DFT results

SbSeSi in #12; r2SCAN+rVV10; cell volume 333.0 Å³; number of formula units Z 4
Ca₂O₄Sn in #55; DFT-HSE06; cell volume (Z = 2) 183.1 Å³
FIPb in #129; rev-vdW-DF2; cell volume (Z = 2) 159.2 Å³; volume per atom 26.54 Å³
Te₂V in #12; r2SCAN+rVV10; cell volume 155.3 Å³; number of atoms in the cell 6
BaSrAg4Ge2Si2 in Amm2; DFT-PBEsol; cell volume 416.6 Å³; number of formula units Z 2
AgCdInMgTe₄ in #82; r2SCAN+rVV10; cell volume (Z = 2) 539.5 Å³
C₅Hf₃Ta₃ in #8; DFT-r2SCAN; cell volume (Z = 2) 280.7 Å³
Mo2WPt6CuNi2 in Cmmm; r2SCAN+rVV10; cell volume (Z = 2) 336.4 Å³
I₂InK in #160; DFT-HSE06; cell volume (hexagonal axes, 12 atoms) 542.4 Å³; volume per atom 45.20 Å³
FeSTe in #14; DFT-PBE; cell volume 207.6 Å³; number of atoms in the cell 12; volume per atom 17.30 Å³
BaCu₂S₂ in #164; r2SCAN+rVV10; cell volume 98.80 Å³; number of atoms in the cell 5
Hf₃N₅Ti₂ in #12; PET-OMAD-S (machine-learned potential); cell volume 212.1 Å³; number of formula units Z 2